Computed values

Q: What does HSE06 give for TaTi3P2 [I4mm]?
A: The unit-cell volume (Z = 2) is 175.3 Å³.

Task: estimate the r2SCAN result for Li2TlAgCl6 [R3].
Answer: unit-cell volume (hexagonal axes) 669.9 Å³ and number of atoms in the cell 30